{"formula": "NaCrS2", "sg": "P-3m1", "xc": "PBEsol", "unit cell volume [Å³]": 69.98, "number of formula units Z": 1}
{"formula": "Ce2Si3", "sg": "Cmcm", "xc": "PBE", "unit cell volume (20 atoms) [Å³]": 425.0, "volume per atom [Å³]": 21.25}
{"formula": "EuGa2Se4", "sg": "Fddd, #70", "xc": "optB88-vdW", "unit cell volume (Z = 32) [Å³]": 5940}
{"formula": "ZrVSnS6", "sg": "P3m1", "xc": "r2SCAN+rVV10", "unit cell volume [Å³]": 190.4, "number of formula units Z": 1, "volume per atom [Å³]": 21.16}
{"formula": "LaAu2Si2", "sg": "I4/mmm, #139", "xc": "PET-MAD-S 1.6 (machine-learned potential)", "unit cell volume (10 atoms) [Å³]": 194.8}
{"formula": "AgY2Sc", "sg": "P4/mmm, #123", "xc": "PET-MAD-S 1.6 (machine-learned potential)", "unit cell volume [Å³]": 106.5, "number of atoms in the cell": 4}
{"formula": "Li2BeSnTe4", "sg": "I-4, #82", "xc": "PBEsol", "unit cell volume (Z = 2) [Å³]": 461.6}
{"formula": "Al4Te4BrClI2", "sg": "P1, #1", "xc": "r2SCAN+D3(BJ)", "unit cell volume [Å³]": 424.4, "number of atoms in the cell": 12, "volume per atom [Å³]": 35.37}